Computed values

Crystal & Space group & Functional & EFG Vzz (K) [×10²¹ V/m²] & η of the EFG at K & Magnitude of e²qQ/h at the K site [MHz] & Highest ν_NQR(K) [MHz] & EFG Vzz (Si) [×10²¹ V/m²] & η of the EFG at Si \\
\hline
F₅KSi & Imm2 & r²SCAN & -1.71 & 0.76 & 2.49 & 1.36 & 2.10 & 0.05 \\